| crystal | symmetry | functional | result |
|---|---|---|---|
| Cs$_2$SbBr$_5$ | I4mm | r2SCAN+rVV10 | mean Bader atomic volume of cesium 38.5 Å3; mean Bader atomic volume of antimony 24.6 Å3; mean Bader atomic volume of bromine 39.4 Å3 |
| Sc$_6$CoAg$_2$ | Amm2 | r2SCAN meta-GGA | mean Bader atomic volume of scandium 14.6 Å3; mean Bader atomic volume of cobalt 31.1 Å3; mean Bader atomic volume of silver 34.6 Å3 |
| Nb$_7$Te$_{12}$ | C2/m | r2SCAN+rVV10 | mean Bader atomic volume of niobium 16.2 Å3; mean Bader atomic volume of tellurium 32.3 Å3 |
| TaNi$_4$Ga$_3$ | R-3m | r2SCAN meta-GGA | mean Bader atomic volume of tantalum 13.2 Å3; mean Bader atomic volume of nickel 12.5 Å3; mean Bader atomic volume of gallium 12.4 Å3 |
| Y$_4$Co$_3$Cu | Pmm2 | r2SCAN meta-GGA | mean Bader atomic volume of yttrium 17.7 Å3; mean Bader atomic volume of cobalt 24.4 Å3; mean Bader atomic volume of copper 24.4 Å3 |
| BaMgZnGa | R3m | r2SCAN meta-GGA | mean Bader atomic volume of barium 32.5 Å3; mean Bader atomic volume of magnesium 9.6 Å3; mean Bader atomic volume of zinc 32.7 Å3; mean Bader atomic volume of gallium 36.7 Å3 |
| Sn$_5$Te$_7$ | C2/m | r2SCAN+rVV10 | mean Bader atomic volume of tin 24.3 Å3; mean Bader atomic volume of tellurium 38.3 Å3 |
| EuTiO$_3$ | I4/mcm | r2SCAN meta-GGA | mean Bader atomic volume of europium 16.2 Å3; mean Bader atomic volume of titanium 6.8 Å3; mean Bader atomic volume of oxygen 12.0 Å3 |
| Rb$_2$Cu$_2$VTe$_4$ | C222 | r2SCAN+rVV10 | mean Bader atomic volume of rubidium 28.1 Å3; mean Bader atomic volume of copper 16.4 Å3; mean Bader atomic volume of vanadium 12.7 Å3; mean Bader atomic volume of tellurium 41.7 Å3 |
| Mn2FeZnN | P4/mmm | r2SCAN meta-GGA | mean Bader atomic volume of manganese 11.3 Å3; mean Bader atomic volume of iron 11.8 Å3; mean Bader atomic volume of zinc 15.4 Å3; mean Bader atomic volume of nitrogen 9.2 Å3 |
| Mg$_3$ZnV$_8$O$_{16}$ | C2 | r2SCAN+U | mean Bader atomic volume of magnesium 5.2 Å3; mean Bader atomic volume of zinc 10.8 Å3; mean Bader atomic volume of vanadium 7.8 Å3; mean Bader atomic volume of oxygen 13.1 Å3 |
| KCdAs | P4/nmm | r2SCAN+rVV10 | mean Bader atomic volume of potassium 22.7 Å3; mean Bader atomic volume of cadmium 20.8 Å3; mean Bader atomic volume of arsenic 37.3 Å3 |
| β-pyrochlore KOs$_2$O$_6$ | - | r2SCAN meta-GGA | mean Bader atomic volume of potassium 23.4 Å3; mean Bader atomic volume of osmium 10.2 Å3; mean Bader atomic volume of oxygen 13.9 Å3 |
| SmPtF$_7$ | P2$_1$/c | r2SCAN meta-GGA | mean Bader atomic volume of samarium 14.5 Å3; mean Bader atomic volume of platinum 12.1 Å3; mean Bader atomic volume of fluorine 14.4 Å3 |
| Te$_2$O$_3$F$_3$ | R-3 | r2SCAN+rVV10 | mean Bader atomic volume of tellurium 15.0 Å3; mean Bader atomic volume of oxygen 15.1 Å3; mean Bader atomic volume of fluorine 14.4 Å3 |
| SrSi$_7$P$_{10}$ | P1 | r2SCAN meta-GGA | mean Bader atomic volume of strontium 21.2 Å3; mean Bader atomic volume of silicon 8.8 Å3; mean Bader atomic volume of phosphorus 28.4 Å3 |
| Fr2ThBr6 | Fm-3m | r2SCAN+rVV10 | mean Bader atomic volume of francium 43.8 Å3; mean Bader atomic volume of thorium 20.8 Å3; mean Bader atomic volume of bromine 40.3 Å3 |
| LiLaF4 | I41/a | r2SCAN meta-GGA | mean Bader atomic volume of lithium 3.1 Å3; mean Bader atomic volume of lanthanum 17.5 Å3; mean Bader atomic volume of fluorine 15.4 Å3 |
| Ba$_2$ZnP$_2$ | Ibam | r2SCAN+rVV10 | mean Bader atomic volume of barium 28.7 Å3; mean Bader atomic volume of zinc 13.5 Å3; mean Bader atomic volume of phosphorus 35.1 Å3 |
| Tl$_2$PbPo$_2$ | R-3m | r2SCAN+rVV10 | mean Bader atomic volume of thallium 31.5 Å3; mean Bader atomic volume of lead 29.6 Å3; mean Bader atomic volume of polonium 43.3 Å3 |
| Nb2MoFe | P4/mmm | r2SCAN meta-GGA | mean Bader atomic volume of niobium 15.1 Å3; mean Bader atomic volume of molybdenum 17.8 Å3; mean Bader atomic volume of iron 15.2 Å3 |
| Rb$_2$NbSe$_3$ | P-1 | r2SCAN+rVV10 | mean Bader atomic volume of rubidium 29.8 Å3; mean Bader atomic volume of niobium 17.0 Å3; mean Bader atomic volume of selenium 43.8 Å3 |
| Eu$_3$GaP$_3$ | Cmce | r2SCAN+rVV10 | mean Bader atomic volume of europium 20.8 Å3; mean Bader atomic volume of gallium 13.3 Å3; mean Bader atomic volume of phosphorus 31.4 Å3 |
| Ce$_3$Ga | Pm-3m | r2SCAN meta-GGA | mean Bader atomic volume of cerium 25.1 Å3; mean Bader atomic volume of gallium 28.6 Å3 |